Ge3Si (P3m1) was studied in DFT (PBE), where its cell volume (8 atoms) equals 182.7 Å³.

Within DFT (r2SCAN), MgHgSe2 (P-4m2, tetragonal) is found to have a cell volume of 111.4 Å³ and a number of formula units Z of 1.

weberite-type Na2NiCrF7 was studied in r2SCAN+U, where its cell volume equals 541.2 Å³, its number of atoms in the cell equals 44 and its volume per atom equals 12.30 Å³.

Within DFT (r2SCAN), LiGaCr4Se8 (F-43m, cubic) is found to have a cell volume (56 atoms) of 1182 Å³ and a volume per atom of 21.10 Å³.